DFT results

tetragonal Au2LiP (space group I4_1/amd)
functional: DFT (r2SCAN)
electronic part of the relative permittivity (ε_el): 10.21